Calculated properties

## YRu4B4 in I41/acd
DFT (r2SCAN) results
EFG V_zz (Y): -3.65 ×10²¹ V/m²
(V_xx − V_yy)/V_zz at the Y site: 0.14
EFG V_zz (Ru): -5.60 ×10²¹ V/m²
(V_xx − V_yy)/V_zz at the Ru site: 0.90
modulus of the ruthenium nuclear quadrupole coupling e²Qq/h: 62.3 MHz
frequency of the uppermost Ru NQR line: 16.7 MHz

## SnPt2S6 in No. 162
r²SCAN+rVV10 results
net magnetization: 0.00 Bohr magnetons per atom